First-principles data

## rhombohedral La6TaO12 (R-3, #148)
r²SCAN results
N(EF): 0.52 per eV per atom

## tetragonal NbSiAs (P4/nmm, #129)
r²SCAN results
N(EF): 0.18 per eV per atom

## tetragonal Y4Rh2Zn (P4/mmm, #123)
r²SCAN results
N(EF): 0.81 per eV per atom

## orthorhombic CrFe2Pd6 (Fmmm, #69)
r²SCAN results
N(EF): 0.60 per eV per atom

## hexagonal AcAuZn (P63/mmc, #194)
r²SCAN results
N(EF): 0.67 per eV per atom

## tetragonal TaCuSi2 (P4/nmm, #129)
r²SCAN results
N(EF): 0.16 per eV per atom

## monoclinic Pt3IrTe8 (C2/m, #12)
r2SCAN+rVV10 results
N(EF): 0.18 per eV per atom

## orthorhombic Sc6Ni5Pt (Cmmm, #65)
r²SCAN results
N(EF): 0.64 per eV per atom

## orthorhombic Ti3SbN (Cmcm, #63)
r²SCAN results
N(EF): 0.76 per eV per atom

## monoclinic Ta5NbRu4 (C2/m, #12)
r²SCAN results
N(EF): 0.70 per eV per atom

## cubic Na8VP4 (Fd-3m, #227)
r²SCAN results
N(EF): 0.17 per eV per atom

## tetragonal Ti3TcZn2 (P4/mmm, #123)
r²SCAN results
N(EF): 0.55 per eV per atom

## orthorhombic Y4InSnO (Cmcm, #63)
r²SCAN results
N(EF): 0.61 per eV per atom

## cubic ZrNiPdSn (F-43m, #216)
r²SCAN results
N(EF): 0.46 per eV per atom

## monoclinic Fe5Co (P2/m, #10)
r²SCAN results
N(EF): 0.57 per eV per atom

## Na2I3Br6 (C2/c)
r2SCAN+rVV10 results
N(EF): 0.33 per eV per atom